SmAgPb (space group P63mc)
functional: r²SCAN
cell volume V: 153.5 Å³
number of atoms in the cell: 6

Mg7Si4O14(OH)2 (space group C2)
functional: vdW-DF3-opt2
cell volume V: 545.2 Å³
number of atoms in the cell: 58

cadmium tin arsenide (space group P-4m2)
functional: GGA-PBEsol
cell volume V: 112.1 Å³
number of formula units Z: 1
volume per atom: 28.02 Å³

lepidocrocite (iron oxyhydroxide) (space group Cmcm)
functional: r²SCAN+U
cell volume V: 140.8 Å³
number of atoms in the cell: 16

B4N3P (space group Amm2)
functional: GGA-PBEsol
cell volume V (Z = 2): 116.6 Å³

PdAu2Sn4 (space group C2/m)
functional: GGA-PBEsol
cell volume V: 315.7 Å³
number of formula units Z: 2

Rb2PbZnF6 (space group Fm-3m)
functional: GGA-PBEsol
cell volume V (Z = 4): 694.1 Å³

Ba3SrFe2O6 (space group C2)
functional: r²SCAN
cell volume V: 397.0 Å³
number of formula units Z: 2

Hf4InGaC2 (space group P-6m2)
functional: r²SCAN+D3(BJ)
cell volume V: 133.6 Å³
number of formula units Z: 1

ZnGaBS4 (space group I-4)
functional: r²SCANh
cell volume V (Z = 2): 251.3 Å³

Ge3Si7 (space group Imm2)
functional: GGA-PBE
cell volume V: 426.4 Å³
number of formula units Z: 2

Sc2CuSi2 (space group P4/mbm)
functional: MS0
cell volume V: 166.0 Å³
number of formula units Z: 2
volume per atom: 16.60 Å³

AlTaO4 (space group P-4m2)
functional: GGA-PBE
cell volume V (6 atoms): 60.62 Å³

Cu4Cd2SiGeS8 (space group Pm)
functional: PET-OMat-S (machine-learned potential)
cell volume V: 318.6 Å³
number of formula units Z: 1

titanium dioxide (space group I4/mmm)
functional: MACE-MPA-0 (machine-learned potential)
cell volume V (24 atoms): 618.2 Å³

ScInGa2Al2N6 (space group Cm)
functional: GGA-PBEsol
cell volume V: 292.0 Å³
number of formula units Z: 2